Simulation summary

Compound	Symmetry	Functional	Remark	Result	experimental value
Ni6SnSb	Pmm2	r²SCAN	-	energy above hull 17 meV/atom; cohesive energy 4.33 eV/atom; states at Fermi level 0.63 per eV per atom; unenhanced Sommerfeld coefficient 11.84 mJ/(mol K²); density 9.82 g/cm³; formation energy with spin-orbit coupling -0.111 eV/atom	-
TbZrSb	I4/mmm	r2SCAN+rVV10	4f levels left out	energy above hull 0.0 meV/atom; states at Fermi level 0.94 per eV per atom; unenhanced Sommerfeld coefficient 6.60 mJ/(mol K²); density 8.19 g/cm³; formation energy with spin-orbit coupling -0.962 eV/atom	-
Cr5Mn	Cmmm	r²SCAN	-	energy above hull 31 meV/atom; cohesive energy 3.41 eV/atom; states at Fermi level 0.53 per eV per atom; unenhanced Sommerfeld coefficient 7.56 mJ/(mol K²); density 6.53 g/cm³	-
YPt7Sb2P2	I4/mmm	r²SCAN	-	energy above hull 8 meV/atom; cohesive energy 5.38 eV/atom; states at Fermi level 0.31 per eV per atom; unenhanced Sommerfeld coefficient 8.8 mJ/(mol K²); density 12.8 g/cm³; formation energy with spin-orbit coupling -0.704 eV/atom	-
Pd3CrO6	Cmmm	r²SCAN	-	energy above hull 132 meV/atom; cohesive energy 4.18 eV/atom; states at Fermi level 0.08 per eV per atom; unenhanced Sommerfeld coefficient 1.8 mJ/(mol K²); density 7.04 g/cm³	-
Sc2Ni17	R-3m	r²SCAN	-	energy above hull 35 meV/atom; cohesive energy 4.72 eV/atom; states at Fermi level 1.09 per eV per atom; unenhanced Sommerfeld coefficient 48.6 mJ/(mol K²); density 8.07 g/cm³	-
CuMnBr6	P-1	r2SCAN+U+rVV10	-	energy above hull 127 meV/atom; states at Fermi level 0.34 per eV per atom; unenhanced Sommerfeld coefficient 6.48 mJ/(mol K²); density 4.51 g/cm³	-
NdIr2Si2	P4/nmm	r²SCAN	4f levels left out	energy above hull 26 meV/atom; states at Fermi level 0.48 per eV per atom; unenhanced Sommerfeld coefficient 5.65 mJ/(mol K²); density 11.32 g/cm³; formation energy with spin-orbit coupling -1.114 eV/atom	-
Ba2Pd4AuGe3	P-4m2	r²SCAN	-	energy above hull 86 meV/atom; cohesive energy 4.19 eV/atom; states at Fermi level 0.49 per eV per atom; unenhanced Sommerfeld coefficient 11.6 mJ/(mol K²); density 8.65 g/cm³; formation energy with spin-orbit coupling -0.631 eV/atom	-
CaB2C	P42/mbc	r²SCAN	-	energy above hull 68 meV/atom; cohesive energy 5.87 eV/atom; states at Fermi level 0.24 per eV per atom; unenhanced Sommerfeld coefficient 2.28 mJ/(mol K²); density 2.77 g/cm³	-
Ca4RhGa3	Pmm2	r²SCAN	-	energy above hull 34 meV/atom; cohesive energy 3.32 eV/atom; states at Fermi level 0.55 per eV per atom; unenhanced Sommerfeld coefficient 10.48 mJ/(mol K²); density 3.89 g/cm³	-
Pd8Ga2Sb	C2/m	r²SCAN	-	energy above hull 26 meV/atom; cohesive energy 4.22 eV/atom; states at Fermi level 0.38 per eV per atom; unenhanced Sommerfeld coefficient 9.9 mJ/(mol K²); density 10.83 g/cm³; formation energy with spin-orbit coupling -0.487 eV/atom	-
Ca3Zn9Si2	Immm	r²SCAN	-	energy above hull 126 meV/atom; cohesive energy 2.29 eV/atom; states at Fermi level 0.37 per eV per atom; unenhanced Sommerfeld coefficient 12.2 mJ/(mol K²); density 5.06 g/cm³	-
TaV4Ga3	Immm	r²SCAN	-	energy above hull 89 meV/atom; cohesive energy 4.61 eV/atom; states at Fermi level 0.54 per eV per atom; unenhanced Sommerfeld coefficient 10.24 mJ/(mol K²); density 8.59 g/cm³; formation energy with spin-orbit coupling -0.215 eV/atom	-
AgIn3	R-3m	r²SCAN	-	energy above hull 59 meV/atom; cohesive energy 2.51 eV/atom; states at Fermi level 0.34 per eV per atom; unenhanced Sommerfeld coefficient 3.24 mJ/(mol K²); density 7.95 g/cm³	-
CaPd8Pt4	I4/mmm	r²SCAN	-	energy above hull 48 meV/atom; cohesive energy 4.65 eV/atom; states at Fermi level 1.11 per eV per atom; unenhanced Sommerfeld coefficient 33.9 mJ/(mol K²); density 12.89 g/cm³; formation energy with spin-orbit coupling -0.218 eV/atom	-
Pt3In2Ge	Cmcm	r²SCAN	-	energy above hull 0.0 meV/atom; cohesive energy 4.90 eV/atom; states at Fermi level 0.32 per eV per atom; unenhanced Sommerfeld coefficient 4.50 mJ/(mol K²); density 12.98 g/cm³; formation energy with spin-orbit coupling -0.577 eV/atom	-
La4PtSi3	Pmm2	r²SCAN	-	energy above hull 47 meV/atom; cohesive energy 5.31 eV/atom; states at Fermi level 0.62 per eV per atom; unenhanced Sommerfeld coefficient 11.60 mJ/(mol K²); density 6.65 g/cm³; formation energy with spin-orbit coupling -0.884 eV/atom	-
Hf5TaSi4	P4/m	r²SCAN	-	energy above hull 5 meV/atom; cohesive energy 6.68 eV/atom; states at Fermi level 0.52 per eV per atom; unenhanced Sommerfeld coefficient 12.2 mJ/(mol K²); density 11.25 g/cm³; formation energy with spin-orbit coupling -0.840 eV/atom	-
Pd7Bi	Fm-3m	r²SCAN	-	energy above hull 9 meV/atom; cohesive energy 4.01 eV/atom; states at Fermi level 1.18 per eV per atom; unenhanced Sommerfeld coefficient 22.24 mJ/(mol K²); density 12.38 g/cm³; formation energy with spin-orbit coupling -0.111 eV/atom	-
SrAuIn3	I4mm	r²SCAN	-	energy above hull 0.0 meV/atom; cohesive energy 3.05 eV/atom; states at Fermi level 0.37 per eV per atom; unenhanced Sommerfeld coefficient 4.35 mJ/(mol K²); density 7.90 g/cm³; formation energy with spin-orbit coupling -0.577 eV/atom	-
alpha-ZrSi	Pnma	r²SCAN	-	energy above hull 0.0 meV/atom; cohesive energy 6.16 eV/atom; states at Fermi level 0.22 per eV per atom; unenhanced Sommerfeld coefficient 1.06 mJ/(mol K²); density 5.61 g/cm³	density 5.56 g/cm³ (B27 orthorhombic)
Ca3ZnGe3	C2/m	r²SCAN	-	energy above hull 29 meV/atom; cohesive energy 3.44 eV/atom; states at Fermi level 0.21 per eV per atom; unenhanced Sommerfeld coefficient 3.43 mJ/(mol K²); density 4.19 g/cm³	-
Zr8Co2Ni	C2/m	r²SCAN	-	energy above hull 88 meV/atom; cohesive energy 5.53 eV/atom; states at Fermi level 0.78 per eV per atom; unenhanced Sommerfeld coefficient 20.4 mJ/(mol K²); density 7.02 g/cm³	-
Sr2Ni2In	Immm	r²SCAN	-	energy above hull 114 meV/atom; cohesive energy 3.20 eV/atom; states at Fermi level 0.68 per eV per atom; unenhanced Sommerfeld coefficient 8.05 mJ/(mol K²); density 5.70 g/cm³	-
Ca7Al13	P-3m1	r²SCAN	-	energy above hull 9 meV/atom; cohesive energy 3.41 eV/atom; states at Fermi level 0.45 per eV per atom; unenhanced Sommerfeld coefficient 21.0 mJ/(mol K²); density 2.37 g/cm³	-
Sr2AgZn7	P-4m2	r²SCAN	-	energy above hull 38 meV/atom; cohesive energy 1.90 eV/atom; states at Fermi level 0.51 per eV per atom; unenhanced Sommerfeld coefficient 12.1 mJ/(mol K²); density 6.02 g/cm³	-
Sc3RhGa3Sn2	P-62m	r²SCAN	-	energy above hull 44 meV/atom; cohesive energy 4.31 eV/atom; states at Fermi level 0.28 per eV per atom; unenhanced Sommerfeld coefficient 5.94 mJ/(mol K²); density 6.50 g/cm³; formation energy with spin-orbit coupling -0.690 eV/atom	-
La2Au4Zn3Al	P-4m2	r²SCAN	-	energy above hull 14 meV/atom; cohesive energy 3.62 eV/atom; states at Fermi level 0.65 per eV per atom; unenhanced Sommerfeld coefficient 15.2 mJ/(mol K²); density 10.33 g/cm³; formation energy with spin-orbit coupling -0.684 eV/atom	-
CeAuSb	P63/mmc	r2SCAN+rVV10	-	energy above hull 0.0 meV/atom; cohesive energy 4.66 eV/atom; states at Fermi level 0.05 per eV per atom; unenhanced Sommerfeld coefficient 0.36 mJ/(mol K²); density 9.75 g/cm³; formation energy with spin-orbit coupling -1.016 eV/atom	-
Pd2ZnSi2	C2/m	r²SCAN	-	energy above hull 87 meV/atom; cohesive energy 4.16 eV/atom; states at Fermi level 0.29 per eV per atom; unenhanced Sommerfeld coefficient 3.40 mJ/(mol K²); density 6.95 g/cm³	-
CaRhPdSn2	P4/nmm	r²SCAN	-	energy above hull 10 meV/atom; cohesive energy 4.32 eV/atom; states at Fermi level 0.36 per eV per atom; unenhanced Sommerfeld coefficient 4.30 mJ/(mol K²); density 7.45 g/cm³; formation energy with spin-orbit coupling -0.688 eV/atom	-